La4GeAsTe2 (P2/m), (010) in-plane biaxial strain of -0.5% | DFT (r2SCAN) | volume: 32.2 Å³/atom
B5N3PAs (Imm2) | PET-OMAD-S (machine-learned potential) | lowest optical phonon at the zone centre (negative if imaginary): 157.5 cm⁻¹ | mean lattice thermal conductivity at 300 K: 91.13 W/(m K) | mean lattice thermal conductivity at 300 K with a single isotope of each element: 96.71 W/(m K)
Tl2Hg5Te8 (I-4m2) | r2SCAN+rVV10 | density: 7.64 g/cm³ | energy above competing phases: 32 meV/atom | cohesive energy: 2.05 eV/atom
MgCuAs (P4/nmm), holes | HSE06 + SOC | Seebeck coefficient at 900 K (doping 1e+18 per cm³): 79 μV/K | Seebeck coefficient at 900 K (doping 1e+19 per cm³): 124 μV/K | Seebeck coefficient at 900 K (doping 1e+20 per cm³): 193 μV/K | Seebeck coefficient at 900 K (doping 1e+21 per cm³): 70 μV/K